{"formula": "tetragonal Ca₃ZnSn₂", "sg": "P4/mmm", "xc": "DFT-PBEsol", "bulk modulus [GPa]": 41}